Crystal & Symmetry & Case & Theory & Remark & Result \\
\hline
MnInF$_6$ & P-1, No. 2 & - & r²SCAN+U & - & quadrupole coupling size (In) 207 MHz; highest NQR line (In) 34.5 MHz \\
In(SeO$_3$)(OH) & P-1, No. 2 & (010) surface, terminated by 2 O, with Se beneath, from the bulk band edges & hybrid DFT (HSE06) & - & surface ionization energy 7.87 eV \\
KLiZrTe$_3$ & P2$_1$/m, No. 11 & - & r²SCAN+rVV10 & - & formation energy -1.17 eV/atom \\
Pt$_3$ZnSi$_5$ & C2/c, No. 15 & - & DFT (r2SCAN) & - & mean Bader basin volume (Pt) 23.1 Å³; mean Bader basin volume (Zn) 11.8 Å³; mean Bader basin volume (Si) 12.5 Å³ \\
TlNiGaO$_4$ & Imma, No. 74 & - & r²SCAN+U & - & Curie Weiss temperature -19 K \\
Sc7Zr2 & P-31m & - & DFT (r2SCAN) & - & interband ε2 (0.5 eV) 78; interband ε2 (0.75 eV) 47; interband ε2 (1 eV) 42; interband ε2 (1.25 eV) 31; interband ε2 (1.5 eV) 20; interband ε2 (2 eV) 16 \\
c-indium(III) oxide & - & $\mathrm{Zn_{In}}$–$\mathrm{Ga_{In}}$ pair & PBE0 & the host may rearrange around Ga_In–Zn_In(+1); the host may rearrange around Zn_In(+1) & binding energy (positive if they attract) (Ga_In(0) + Zn_In(+1) → Ga_In–Zn_In(+1)) 0.11 eV \\
TlDyP$_2$Se$_6$ & P2$_1$, No. 4 & - & r²SCAN+rVV10 & - & elastic constant (C46) 1.5 GPa \\